Calculated properties

monoclinic LiFeBO₃ (space group Cc) by PBE+U (remark: another spin order may be lower) → net moment 4.00 μB/formula unit